Computed values

Task: estimate the r²SCAN result for the barium lanthanum manganese oxide Ba<sub>2</sub>LaMnO<sub>5</sub> in P2<sub>1</sub>, No. 4 (remark: another spin order may be lower).
Answer: total spin moment per formula unit 4.00 μB

Q: What does r²SCAN give for the magnesium bismuth nitride Mg<sub>2</sub>BiN in Cmcm, No. 63?
A: The total spin moment per formula unit is 0.00 μB.

Task: estimate the r2SCAN+D3(BJ) result for VSn2SSe5 in P3m1 (remark: another spin order may be lower).
Answer: total spin moment per formula unit 1.03 μB

Q: What does PBEsol give for the zirconium ruthenium boride ZrRuB in Pmma, No. 51?
A: The total spin moment per formula unit is 0.00 μB.

Q: What does r²SCAN give for the potassium bismuth iridium oxide KBiIrO<sub>6</sub> in P312, No. 149 (remark: the magnetic order is undecided)?
A: The total spin moment per formula unit is 0.00 μB.

Q: What does r²SCAN give for the zirconium cobalt silicide ZrCoSi in Pnma, No. 62 (remark: the magnetic order is undecided)?
A: The total spin moment per formula unit is 0.8 μB.

Task: estimate the PBEsol result for HoNi3B2 in P6/mmm (remark: not the ground state).
Answer: total spin moment per formula unit 3.77 μB

Task: estimate the r2SCAN+rVV10 result for CsAg<sub>2</sub>AsSeS<sub>3</sub> in P1, No. 1.
Answer: total spin moment per formula unit 0.00 μB

Task: estimate the r2SCAN+rVV10 result for CsCuWS4 in I-4.
Answer: total spin moment per formula unit 0.00 μB

Q: What does r²SCAN give for Mn<sub>2</sub>FePtNi<sub>4</sub> intermetallic in P-1, No. 2 (remark: doubtful: it relaxed to a cell whose proportions differ from the given one's by over 8%; another spin order may be lower)?
A: The total spin moment per formula unit is 13.98 μB.

Q: What does r2SCAN+rVV10 give for the scandium zirconium carbide Sc<sub>2</sub>Zr<sub>2</sub>C<sub>3</sub> in Cmmm, No. 65?
A: The total spin moment per formula unit is 0.00 μB.

Task: estimate the r²SCAN result for Heusler Co<sub>2</sub>FeGa.
Answer: total spin moment per formula unit 5.19 μB